Crystal & Symmetry & System & Theory & Remark & Result \\
\hline
Sn$_{4}$Fe$_{3}$ & #12 & - & DFT (r2SCAN) & - & logarithmic volume derivative of the magnetic moment 0.92; K 82.7 GPa \\
Ba₄I₂SeTe & P2/m & - & r2SCAN+rVV10 & - & avg. on-site spring constant k of Ba 59 N/m; avg. on-site spring constant k of Te 78 N/m; avg. on-site spring constant k of Se 63 N/m; avg. on-site spring constant k of I 47 N/m \\
Ti$_{2}$I$_{3}$Br & #31 & - & r2SCAN+U+rVV10 & - & monolayer total magnetic moment 0.00 μB per formula unit; single-layer thickness (outermost atoms, center to center) 3.42 Å; monolayer strain on release from the crystal 0.0 %; interlayer spacing in the crystal 6.74 Å; shortest interatomic distance between layers 4.12 Å \\
ZrNaRbF$_{6}$ & #149 & - & DFT-LDA & - & volume 16.8 A^3/atom \\
CuBaSb & #194 & - & r2SCAN+rVV10 & - & rigidity modulus 34.0 GPa; E 83.6 GPa; Poisson's ratio σ 0.23; calculated density 6.22 g/cc; K 50.6 GPa; universal anisotropy factor A$_{U}$ 0.13 \\
Cu$_{7}$Ni$_{5}$La & #44 & - & DFT (r2SCAN) & - & mean Bader basin volume V$_{Bader}$ of La 18.9 Å3; mean Bader basin volume V$_{Bader}$ of Ni 12.1 Å3; mean Bader basin volume V$_{Bader}$ of Cu 12.3 Å3 \\
V$_{4}$CoCuO$_{12}$ & #1 & - & r2SCAN+U & - & volume 13.2 A^3/atom \\
BaCo$_{2}$P$_{2}$O$_{8}$ & #148 & - & r2SCAN+U & - & Curie-Weiss temperature θ$_{CW}$ 33 K \\
CdPbSe$_{2}$ & #12 & - & hybrid DFT (HSE06) & - & theoretical width of the largest electronic gap close to E$_{F}$ 0.818 eV; theoretical energy gap between occupied and unoccupied states 0.818 eV \\
Te-Ge-Se glass (30 at.% Ge and 25 at.% Se, balance Te) & - & - & r2SCAN with HSE06's shift & a learned potential made the glass & index of refraction at 1550 nm 3.563 \\
bismuth platinate pyrochlore & - & - & r2SCANh & - & theoretical minimum direct band gap 1.99 eV; calculated density 10.92 g/cc; signed distance to the hull of all other phases (positive above) 5 meV per atom \\
Ir2AuB2 & I4/mmm & - & DFT (r2SCAN) & - & elastic modulus c$_{11}$ 357 GPa; elastic modulus c$_{12}$ 127 GPa; elastic modulus c$_{13}$ 176 GPa; elastic modulus c$_{33}$ 344 GPa; elastic modulus c$_{44}$ 107 GPa; elastic modulus c$_{66}$ 74.9 GPa \\
barium zinc niobate (Ba$_{3}$ZnNb$_{2}$O$_{9}$) & #164 & $\mathrm{Co_{Zn}}$ defect, in the growth that favours it most & r2SCAN with HSE06 band edges & further charges may be stable & energy of formation for net charge +3 with the electron chemical potential at the VBM -4.58 eV; energy of formation for net charge +2 with the electron chemical potential at the VBM -3.41 eV; energy of formation for net charge +1 with the electron chemical potential at the VBM -2.06 eV; energy of formation for net charge -1 with the electron chemical potential at the VBM 3.46 eV \\
zinc gallium tungsten oxide glass (Ga/(Zn+Ga+W) = 0.29, W/(Zn+Ga+W) = 0.19) & - & - & r2SCAN+rVV10 & a learned potential made the glass & mass density (ρ) 5.817 g/cc; E 76.608 GPa; average cation CN 4.531; avg. bond length 1.926 Å; formation energy per atom (E$_{form}$) -1.901 eV per atom \\
calcium monofluoride (CaF) & #129 & - & r2SCAN+rVV10 & - & volume 21.4 A^3/atom \\
Hg$_{2}$P$_{2}$O$_{7}$·2H$_{2}$O & #2 & $\mathrm{Mg_{Hg}}$ defect, site 2i at 0.19 0.23 0.02 & r2SCAN with HSE06 band edges & - & 0–0 transition energy for electron capture starting from charge state +1 2.87 eV; lattice relaxation energy for electron capture by the +1 charge state 1.27 eV; mean phonon energy ħω for electron capture at q = +1 71 meV; classical activation energy for non-radiative electron capture by a centre of charge +1 0.51 eV; emission maximum assuming radiative electron capture by a center of charge +1 1.61 eV; full width at half maximum of the emission band at 300 K for electron capture at charge +1 0.75 eV \\
tetragonal zinc orthotitanate & - & $\mathrm{Va_{Zn}}$ defect & r2SCAN, against HSE06's band edges & - & depth of the donor charge transition level from the CBM 3.29 eV; acceptor level above the VBM 0.87 eV; min(E$_{T}$ − E$_{V}$, E$_{C}$ − E$_{T}$) for the deepest defect level 0.87 eV \\
Sr3In4Ge4 & Immm & - & DFT (r2SCAN) & - & Drude plasma energy ħΩ_p 3.39 eV; root-mean-square Fermi velocity 6.16 ×10⁵ m/s; product of electrical resistivity ρ and carrier mean free path λ 29.4 ×10⁻¹⁶ Ω m²; plasma frequency along the direction where it is lowest 2.54 eV; largest principal plasma frequency 3.96 eV; product of resistivity and electron mean free path along the most favourable axis 21.6 ×10⁻¹⁶ Ω m² \\
CuAg$_{2}$Mg & #139 & -1.2% biaxial strain in the (110) plane & hybrid DFT (HSE06) & - & theoretical VBM–CBM gap 0.00 eV \\
Cu2Au6Zn & P42/mnm & - & DFT (r2SCAN) & - & bare intraband plasma frequency ħω_p 7.25 eV; lowest bare plasma energy over all polarisations 6.89 eV; negative of the ratio of the real to the imaginary part of the permittivity at 633 nm 2.5; fraction of incident sunlight absorbed by an opaque specimen 21 %; fraction of daylight transmitted by a 10-nm-thick film 48 %; spectral width of the hyperbolic regime 0.00 eV \\
Te-Si glass (17 at.% Si, balance Te) & - & - & r2SCAN with HSE06's shift & a learned potential made the glass; this method failed a lab check: Tauc gap, between like materials & theoretical Tauc optical gap 0.721 eV \\
Ga$_{4}$IrNiSc$_{2}$ & #38 & - & DFT (r2SCAN) & - & R(450 nm) 46 %; R(550 nm) 51 %; R(633 nm) 54 %; R(650 nm) 54 % \\
cuprite dicopper oxide & #224 & Au diffusing interstitially, q = -1 & hybrid DFT (HSE06) & The lowest form's or the saddle's largest moves, in the smaller cell and then in HSE06, add up to over 0.8 Å, so HSE06's value is less sure & barrier to long-range migration in three dimensions 0.71 eV \\
FePSe & P21/c & -1.5% uniaxial strain along [001] & hybrid DFT (HSE06) & - & average electron effective mass 2.43 m0 \\
VLiPO$_{4}$ & #63 & at 600 K & r2SCAN+U & - & frequency below which phonons contribute 50% of κ$_{L}$ in 100 nm grains 121 cm-1; frequency below which phonons contribute 90% of κ$_{L}$ in 100 nm grains 255 cm-1 \\
BaLaCuS3 & Pnma & - & DFT (r2SCAN) & - & electronic dielectric constant 6.64; ionic part of the relative permittivity 9.47; refractive index (RI) 2.58; linear birefringence 0.056; sub-bandgap reflectance 0.194; clamped-ion polarisability 22.2 Å³ per formula unit \\
C$_{10}$H$_{12}$CdN$_{4}$O$_{4}$ & #2 & - & r2SCAN+rVV10 & - & elastic modulus c$_{44}$ 8.9 GPa; elastic modulus c$_{55}$ 10.9 GPa; elastic modulus c$_{66}$ 8.7 GPa; elastic modulus c$_{14}$ -0.6 GPa; elastic modulus c$_{15}$ -3.1 GPa; elastic modulus c$_{16}$ 2.0 GPa \\
Au$_{2}$RhTi & #129 & - & DFT (r2SCAN) & - & N(E$_{F}$) including spin-orbit coupling 0.61 per eV per atom \\
CuBSeS & Cc & - & DFT (r2SCAN) & - & elastic modulus c$_{11}$ 205 GPa; elastic modulus c$_{12}$ 41.9 GPa; elastic modulus c$_{13}$ 84.1 GPa; elastic modulus c$_{22}$ 202 GPa; elastic modulus c$_{23}$ 84.4 GPa; elastic modulus c$_{33}$ 157 GPa \\
AgTiHf$_{2}$ & #123 & - & r2SCAN-L & - & density of states within about 0.2 eV of the Fermi energy 0.919 states/eV per atom; average electron speed at the Fermi level 2.484 10⁵ m/s \\
CuBeP & #216 & - & PBEsol+D3(BJ) & - & lowest ω$_{opt}$(Γ) (< 0 if imaginary) 248.3 cm-1 \\
inverse spinel zinc orthostannate & #91 & - & DFT (r2SCAN) & - & elastic modulus c$_{11}$ 265 GPa; elastic modulus c$_{12}$ 97.6 GPa; elastic modulus c$_{13}$ 134 GPa; elastic modulus c$_{33}$ 222 GPa; elastic modulus c$_{44}$ 83.4 GPa; elastic modulus c$_{66}$ 44.0 GPa \\